DFT results

At the Boltzmann equation in the hybrid HSE06 level, trigonal MgSb$_{2}$O$_{6}$ (magnesium antimonate) (P-31m) (temperature: 300) shows an average lattice thermal conductivity at 300 K from the Boltzmann transport equation (HSE06) of 11.75 W m⁻¹ K⁻¹, a phonon thermal conductivity κ$_{ph}$ at 300 K in the direction of poorest heat conduction, calculated with HSE06 of 6.74 W m⁻¹ K⁻¹, a lattice thermal conductivity anisotropy κ$_{max}$/κ$_{min}$ at 300 K (HSE06) of 2.11, a mean relative phonon linewidth at 300 K (HSE06) of 1.4 % and a relative weight of the Wigner coherence term in κ$_{lat}$ at 300 K (BTE with the HSE06 hybrid functional) of 2.18 %.
At the DFT (r2SCAN) level, orthorhombic Ag$_{2}$GeTe$_{2}$S (Cmc2$_{1}$) (at 1 gigapascals) shows a min. optical phonon freq. at Γ (imag. as negative) of 21.50 cm^-1.
According to DFT (r2SCAN), tetragonal SnZr$_{2}$SiTe$_{2}$ (P-4m2) has a plasma energy of 1.94 eV, a root-mean-square Fermi velocity of 4.78 ×10⁵ m/s, a λ × ρ$_{0}$ of 67.6 ×10⁻¹⁶ Ω m², a plasma frequency along the direction where it is lowest of 1.03 eV, a maximum plasma frequency of 2.26 eV and a resistivity × MFP along the best axis of 51.6 ×10⁻¹⁶ Ω m².
According to DFT (r2SCAN), hexagonal VTaGeC (P-6m2) has an electric field gradient (EFG) V$_{zz}$ at tantalum nuclei of 5.08 ×10²¹ V/m², a tantalum electric field gradient (EFG) asymmetry parameter of 0.00, an abs(C$_{Q}$) for Ta of 389 MHz, a maximum tantalum nuclear quadrupole resonance (NQR) frequency of 83.4 MHz, an electric field gradient (EFG) V$_{zz}$ at vanadium nuclei of -0.46 ×10²¹ V/m² and a vanadium electric field gradient (EFG) asymmetry parameter of 0.00.